Computed values

Sc₄SnO₈ (#12), using the Sc₄GeO₈ cell parameters; DFT (PBEsol); frequency of the lowest Γ-point optical mode (negative values denote imaginary frequencies) 103.2 cm⁻¹; mean electronic dielectric constant ε∞ 4.413; zero-frequency electronic refractive index (directional average) 2.101
NbS₄I (#15); r2SCAN+rVV10; unscreened Drude plasma energy 2.03 eV; minimum unscreened plasma energy over polarizations 0.17 eV; first (lowest) plasmon energy 20.35 eV; solar-weighted absorptance of an optically thick sample 66 %; visible transmittance T_vis at a film thickness of 10 nm 80 %; width of the hyperbolic region 1.45 eV
Rb₃TaTe₂Po₂ (#42); r2SCAN+D3(BJ)-ATM; low-frequency dielectric constant 7.8
W(110) on BaO(001) (rock salt structure); r2SCAN+rVV10 with HSE06 band edges; Schottky barrier height for electrons 0.554 eV
Fe2Co5SiB2 (P4/mbm); DFT (r2SCAN); Js 1.31 T; degree of spin polarisation at the Fermi energy 22 %
CsKAg3YTe4 (Pnma), temperature: 300; Boltzmann equation in PET-MAD, on a structure that the potential relaxed and DFT didn't; average fractional linewidth Γ/ω at T = 300 K from the phonon BTE with an ML potential 12.80 %
alpha-Fe2O3 (R-3c); r2SCAN+U; EFG Vzz (Fe) 2.24 ×10²¹ V/m²; electric field gradient asymmetry η at the iron nucleus 0.00; EFG Vzz (O) -3.99 ×10²¹ V/m²; electric field gradient asymmetry η at the oxygen nucleus 0.57; absolute value of the nuclear quadrupole coupling constant of oxygen 2.47 MHz; highest zero-field quadrupole resonance frequency of the O nuclei 0.702 MHz
RhPt2Cu5 (I4/mmm); DFT (r2SCAN); unscreened Drude plasma energy 5.43 eV; quasi-static Q_LSPR (−ε1/ε2) at 633 nm 0.69; solar-weighted absorptance of an optically thick sample 29 %; visible transmittance T_vis at a film thickness of 10 nm 26 %; width of the hyperbolic region 0.00 eV; interband ε2 averaged over 800–2500 nm 46
NbFe4Rh (F-43m), spins tetrahedral; DFT (PBEsol); density of electronic states g(E) within roughly 0.2 eV on either side of the Fermi level 1.606 states/eV per atom; largest on-site spin moment 1.349 μ_B; total energy with respect to the ferromagnetically initialised state 126.5 meV per Fe atom
Be₂GeON₂ (#26); DFT (r2SCAN); formation energy -1.46 eV atom⁻¹
La2Zn3 (Cmcm); DFT (r2SCAN) (remark: metallic, and in good metals electrons carry most of the heat); Pugh's ratio B/G 2.50; vl 3.25 km/s; transverse speed of sound 1.66 km/s; Debye-averaged speed of sound 1.86 km/s; Debye temperature θD 191 K; glass limit of κ_lat 0.44 W/mK
Cu3In3SiSe8 (P-4); r2SCAN+rVV10; elastic constant C16 -0.7 GPa
AgTh₂(PO₄)₃ (#9); DFT (r2SCAN); E above hull 0.0 meV per atom; crystal binding energy relative to isolated atoms 6.20 eV atom⁻¹; ρ 5.95 g/cm3; ΔEf with SOC -2.918 eV atom⁻¹
Y₅PtIn₄ (#123); DFT (r2SCAN); PDOS(EF) of yttrium 4d orbitals per eV per atom of Y 0.69; PDOS(EF) of platinum 5d orbitals per eV per atom of Pt 0.24; PDOS(EF) of indium 5s orbitals per eV per atom of In 0.045; PDOS(EF) of indium 5p orbitals per eV per atom of In 0.28
NbWFe₄ (#164); DFT (r2SCAN); formation energy 0.06 eV atom⁻¹
Ba₅As₂OSe (#123); DFT (r2SCAN); photon energy at which the absorption coefficient reaches 10 μm⁻¹ 1.845 eV; optical reflectivity at a wavelength of 589 nm 30.41 %; refractive index at 589 nm 3.166; optical extinction coefficient at a wavelength of 589 nm 0.918; refractive index at 193 nm 1.656; optical extinction coefficient at a wavelength of 193 nm 1.413
CdHg₂ZnS₄ (#8); Stillinger-Weber (force field); θD from the mean sound velocity 240.4 K
CuTe(001)/B₆O(101̄1) junction; r2SCAN+rVV10; d_min (film–substrate) 2.26 angstrom; interface dipole potential step ΔV -0.782 eV
MgRh2Sn (Fm-3m), (331) surface; DFT (r2SCAN); specific surface energy 1.55 J/m2
RbGd₂CuTe₄ (#63); r2SCAN+rVV10; Néel temperature TN 10 K; MFA critical temperature Tc 15 K; ΘCW -18 K; magnon energy bandwidth 1.2 meV; spin-wave velocity vsw (maximum) 0.60 km/s; slowest magnon speed 0.32 km/s
LaPd9Bi2 (P4/mmm); DFT (r2SCAN); PDOS(EF) of lanthanum 5d orbitals per eV per atom of La 0.20; PDOS(EF) of lanthanum 4f orbitals per eV per atom of La 0.039; PDOS(EF) of palladium 4d orbitals per eV per atom of Pd 0.26; PDOS(EF) of bismuth 6s orbitals per eV per atom of Bi 0.026; PDOS(EF) of bismuth 6p orbitals per eV per atom of Bi 0.69
Lu6WO12 (R-3); hybrid DFT (HSE06); computed Eg (direct) 4.42 eV; computed band-gap energy (incl. SOC) 4.24 eV; computed minimum direct band gap with spin-orbit coupling 4.31 eV
TaNbC (Fmmm); DFT (PBEsol); formation energy -0.21 eV atom⁻¹
Sc3CoAl (C2/m); DFT (r2SCAN); Drude plasma energy ħΩ_p 1.90 eV; square root of the mean-square Fermi velocity 1.86 ×10⁵ m/s; figure of merit ρ0λ 27.2 ×10⁻¹⁶ Ω m²; lowest free-carrier plasma energy 1.19 eV; largest principal plasma frequency 2.57 eV; resistivity–mean free path product along the best axis 15.5 ×10⁻¹⁶ Ω m²